First-principles data

Within r²SCAN+U, K$_{2}$VF$_{5}$·H$_{2}$O in #15 is found to have a VBM offset between the two spin channels of 3.24 eV and an E$_{CBM}$(opposite spin) − E$_{CBM}$ of 1.25 eV.

La3AmZr4O14 in R-3m was studied in r²SCAN, where its VBM offset between the two spin channels equals 1.89 eV and its E$_{CBM}$(opposite spin) − E$_{CBM}$ equals 1.63 eV.